Crystal, Space group, Theory, Remark, Result
Ru2Np, #227, DFT-LDA, -, net moment 2.70 μB/formula unit
MgBa3O4, #47, r2SCAN meta-GGA, -, total magnetic moment per formula unit 0.00 μB
InCo3Ga2O9, Cmcm, PBE+U, -, magnetic moment 0.00 μB per formula unit
Ta2ScC2, #166, r2SCAN meta-GGA, -, total magnetic moment per formula unit 0.00 μB
V3Zr2N5, #166, GGA-PBEsol, -, magnetic moment per formula unit 0.00 μB
CrAgLiF6, #163, PBE+U, another spin order may be lower, net magnetic moment 2.00 μB/formula unit
TaInBe2N4, #121, r2SCAN+rVV10, -, total magnetic moment 0.00 μB/formula unit
tetragonal perovskite RuSrO3, #140, GGA-PBEsol, -, net moment 1.63 μB/formula unit